Calculated properties

[r2SCAN] GdLuAl6 [Fm-3m]: volume of the conventional unit cell (32 atoms) = 596.8 Å³, volume per atom = 18.65 Å³
[r2SCAN+rVV10] Na4CoO3 [Cc]: conventional cell volume = 454.7 Å³, number of formula units Z = 4, volume per atom = 14.21 Å³
[PET-OMat-S (machine-learned potential)] MnPdNiGe [F-43m]: cell volume V (Z = 4) = 218.6 Å³
[WC] Au2ZnGeS4 [I-42m]: cell volume V (Z = 2) = 340.0 Å³